Simulation summary

When orthorhombic InVO4 is calculated with PET-OMAD-S (machine-learned potential), the direction-averaged CLTE at 300 K is 5.348 ×10⁻⁶ K⁻¹, the mode-averaged Grüneisen parameter at T = 300 K is 0.537, the molar heat capacity at constant pressure and 300 K is 111.90 J/(mol K) and the absolute entropy at 298.15 K is 118.68 J/(mol K).
We ran DFT-PBEsol on MgGeAs2 (I-42d, tetragonal) and found that its direction-averaged CLTE at 300 K is 3.601 ×10⁻⁶ K⁻¹, its mode-averaged Grüneisen parameter at T = 300 K is 0.395, its molar heat capacity at constant pressure and 300 K is 92.40 J/(mol K) and its absolute entropy at 298.15 K is 133.36 J/(mol K).
When Ti2Pd2Zn (P4/mbm, tetragonal) is calculated with DFT-r2SCAN, the energy above hull (E_hull) is 112 meV per atom, the E_coh per atom is 4.24 eV per atom, the density of states at the Fermi energy is 0.52 per eV per atom, the bare linear specific-heat coefficient γ_b is 6.20 mJ/(mol K²) and the density ρ is 7.78 g/cc.
When Nb2RhAl3 (P63/mmc) is calculated with PBEsol+DMFT, the electronic specific heat coefficient is 12.186 mJ/(mol K²).
When Fe3Co8Ga5 (R-3m, rhombohedral) is calculated with DFT-r2SCAN, the energy above hull (E_hull) is 7 meV per atom, the E_coh per atom is 4.35 eV per atom, the density of states at the Fermi energy is 0.31 per eV per atom, the bare linear specific-heat coefficient γ_b is 11.8 mJ/(mol K²) and the density ρ is 8.90 g/cc.
When amorphous Zr36Hf35Al29 oxide is calculated with r2SCAN+rVV10 (remark: a learned potential made the glass), the vibrational entropy at 300 K is 2.14 k_B per atom and the E_ZPE is 73.7 meV per atom.
We ran r2SCAN+U on BaTm2NiO5 (Immm, orthorhombic) and found that its constant-volume heat capacity at 50 K is 41.4 J/(mol K), its constant-volume heat capacity at 100 K is 96.3 J/(mol K), its constant-volume heat capacity at 200 K is 158.4 J/(mol K), its constant-volume heat capacity at 298 K is 187.2 J/(mol K), its constant-volume heat capacity at 600 K is 213.3 J/(mol K) and its constant-volume heat capacity at 1000 K is 220.5 J/(mol K).
When ZnIn2SnO6 (R3, rhombohedral) is calculated with DFT-r2SCAN, the equilibrium volume at 300 K is 12.18 Å³ per atom, the theoretical density at a temperature of 300 K is 6.95 g/cc, the static bulk modulus B_0 is 163 GPa, the B(0 K) is 158 GPa, the B(300 K) is 155 GPa and the isobaric heat capacity at 300 K is 199 J/(mol K).
We ran DFT-r2SCAN on SrGe7P12 (R-3, rhombohedral) and found that its vibrational contribution to the entropy at 50 K is 66 J/(mol K), its vibrational contribution to the entropy at 100 K is 178 J/(mol K), its vibrational contribution to the entropy at 200 K is 390 J/(mol K), its vibrational contribution to the entropy at 298 K is 554 J/(mol K), its vibrational contribution to the entropy at 600 K is 878 J/(mol K) and its vibrational contribution to the entropy at 1000 K is 1126 J/(mol K).
We ran DFT-r2SCAN on LaNiIn (P-62m, hexagonal) and found that its constant-volume heat capacity at 50 K is 39.0 J/(mol K), its constant-volume heat capacity at 100 K is 62.1 J/(mol K), its constant-volume heat capacity at 200 K is 71.1 J/(mol K), its constant-volume heat capacity at 298 K is 73.2 J/(mol K), its constant-volume heat capacity at 600 K is 74.4 J/(mol K) and its constant-volume heat capacity at 1000 K is 74.7 J/(mol K).
We ran DFT-r2SCAN on Au4SnGe2 (C2/m) and found that its energy above hull (E_hull) is 93 meV per atom, its E_coh per atom is 3.47 eV per atom, its density of states at the Fermi energy is 0.34 per eV per atom, its bare linear specific-heat coefficient γ_b is 5.67 mJ/(mol K²), its density ρ is 12.03 g/cc and its E_form (SOC) is 0.049 eV per atom.
When NbPt4Se8Te2 (P3m1, trigonal) (at 1 GPa) is calculated with PBEsol+DMFT, the electronic specific heat coefficient is 16.53 mJ/(mol K²).
When Zr3Pd2PtIn3 (P-62m, hexagonal) is calculated with PBEsol+DMFT, the electronic specific heat coefficient is 8.568 mJ/(mol K²).
We ran DFT-r2SCAN on La2Ni4InSi3 (P-4m2, tetragonal) and found that its energy above hull (E_hull) is 70 meV per atom, its E_coh per atom is 4.94 eV per atom, its density of states at the Fermi energy is 0.67 per eV per atom, its bare linear specific-heat coefficient γ_b is 15.7 mJ/(mol K²) and its density ρ is 6.91 g/cc.
When AuPb2 with aluminum occupying 2 out of 16 lead sites is calculated with DFT-r2SCAN (remark: it fails the test of stability), the relative formation volume is -0.27 %, the Δ_fH is -0.0711 eV/atom and the energy above competing phases is 0.0607 eV/atom.
We ran DFT-r2SCAN on TiV2C (Cmcm, orthorhombic) and found that its energy above hull (E_hull) is 85 meV per atom, its E_coh per atom is 5.85 eV per atom, its density of states at the Fermi energy is 0.69 per eV per atom, its bare linear specific-heat coefficient γ_b is 6.48 mJ/(mol K²) and its density ρ is 5.87 g/cc.
When Ni2PtSi (I4/mcm) is calculated with DFT-r2SCAN, the energy above hull (E_hull) is 19 meV per atom, the E_coh per atom is 5.40 eV per atom, the density of states at the Fermi energy is 0.27 per eV per atom, the bare linear specific-heat coefficient γ_b is 2.56 mJ/(mol K²), the density ρ is 11.83 g/cc and the E_form (SOC) is -0.482 eV per atom.
When HfTa2Fe9 (R-3m, rhombohedral) is calculated with DFT-r2SCAN, the energy above hull (E_hull) is 37 meV per atom, the E_coh per atom is 5.43 eV per atom, the density of states at the Fermi energy is 0.51 per eV per atom, the bare linear specific-heat coefficient γ_b is 14.5 mJ/(mol K²), the density ρ is 10.78 g/cc and the E_form (SOC) is -0.074 eV per atom.
When Nb2ZnAl3 (R-3m, rhombohedral) is calculated with PBEsol+DMFT, the electronic specific heat coefficient is 4.578 mJ/(mol K²).
We ran DFT-r2SCAN on FeCoNi6 (P4/mmm) and found that its energy above hull (E_hull) is 18 meV per atom, its E_coh per atom is 4.72 eV per atom, its density of states at the Fermi energy is 0.91 per eV per atom, its bare linear specific-heat coefficient γ_b is 17.12 mJ/(mol K²) and its density ρ is 9.00 g/cc.
When YCu2InO4 (P-3m1, trigonal) is calculated with DFT-r2SCAN, the constant-volume heat capacity at 50 K is 39.2 J/(mol K), the constant-volume heat capacity at 100 K is 80.0 J/(mol K), the constant-volume heat capacity at 200 K is 134.4 J/(mol K), the constant-volume heat capacity at 298 K is 161.6 J/(mol K), the constant-volume heat capacity at 600 K is 188.0 J/(mol K) and the constant-volume heat capacity at 1000 K is 195.2 J/(mol K).
We ran DFT-r2SCAN on Rh4Ga3Ge (P4/mmm, tetragonal) and found that its energy above hull (E_hull) is 77 meV per atom, its E_coh per atom is 4.88 eV per atom, its density of states at the Fermi energy is 0.35 per eV per atom, its bare linear specific-heat coefficient γ_b is 6.56 mJ/(mol K²) and its density ρ is 10.5 g/cc.
We ran PBEsol+DMFT on ScRh2In (Fm-3m) and found that its electronic specific heat coefficient is 1.976 mJ/(mol K²).
We ran r2SCAN+rVV10 on non-crystalline Si–C–O–H (15 at.% Si, 51 at.% C, 5 at.% O and 29 at.% H, mass density 2.197 g cm⁻³) (remark: a learned potential made the glass) and found that its vibrational entropy at 300 K is 0.892 k_B per atom and its E_ZPE is 184 meV per atom.
We ran DFT-r2SCAN on KCoVS3 (P21/m, monoclinic) and found that its energy above hull (E_hull) is 43 meV per atom, its E_coh per atom is 4.25 eV per atom, its density of states at the Fermi energy is 0.12 per eV per atom, its bare linear specific-heat coefficient γ_b is 1.74 mJ/(mol K²) and its density ρ is 3.41 g/cc.
When La2Pd3Cu (Pmm2, orthorhombic) is calculated with DFT-r2SCAN, the energy above hull (E_hull) is 50 meV per atom, the E_coh per atom is 4.70 eV per atom, the density of states at the Fermi energy is 0.43 per eV per atom, the bare linear specific-heat coefficient γ_b is 6.06 mJ/(mol K²) and the density ρ is 8.28 g/cc.
When Fe2O2(TeO3) (P21/c, monoclinic) is calculated with r2SCAN+U, the constant-volume heat capacity at 50 K is 20.8 J/(mol K), the constant-volume heat capacity at 100 K is 61.6 J/(mol K), the constant-volume heat capacity at 200 K is 123.2 J/(mol K), the constant-volume heat capacity at 298 K is 154.4 J/(mol K), the constant-volume heat capacity at 600 K is 185.6 J/(mol K) and the constant-volume heat capacity at 1000 K is 194.4 J/(mol K).
When Ni6SnTeSe (I4mm, tetragonal) is calculated with DFT-r2SCAN, the energy above hull (E_hull) is 28 meV per atom, the E_coh per atom is 4.18 eV per atom, the density of states at the Fermi energy is 0.55 per eV per atom, the bare linear specific-heat coefficient γ_b is 11.70 mJ/(mol K²), the density ρ is 8.69 g/cc and the E_form (SOC) is -0.182 eV per atom.
When C54 TiGe2 (Fddd, orthorhombic) is calculated with DFT-r2SCAN, the energy above hull (E_hull) is 49 meV per atom, the E_coh per atom is 4.54 eV per atom, the density of states at the Fermi energy is 0.33 per eV per atom, the bare linear specific-heat coefficient γ_b is 2.31 mJ/(mol K²) and the density ρ is 6.75 g/cc. When TiGe2 (Fddd) is measured, the density is 6.69 g/cm³ (TiSi2 type, X-ray).
When WTiSi2 (P21/m, monoclinic) is calculated with PBEsol+DMFT, the electronic specific heat coefficient is 4.612 mJ/(mol K²).
When Ca6LaTe8 (Fm-3m, cubic) is calculated with r2SCAN+rVV10, the energy above hull (E_hull) is 103 meV per atom, the E_coh per atom is 4.27 eV per atom, the density of states at the Fermi energy is 0.51 per eV per atom, the bare linear specific-heat coefficient γ_b is 18.0 mJ/(mol K²), the density ρ is 4.57 g/cc and the E_form (SOC) is -1.767 eV per atom.
We ran DFT-r2SCAN on FeTeS (Pmn21) and found that its constant-volume heat capacity at 50 K is 10.2 J/(mol K), its constant-volume heat capacity at 100 K is 33.6 J/(mol K), its constant-volume heat capacity at 200 K is 58.8 J/(mol K), its constant-volume heat capacity at 298 K is 66.6 J/(mol K), its constant-volume heat capacity at 600 K is 72.6 J/(mol K) and its constant-volume heat capacity at 1000 K is 74.1 J/(mol K).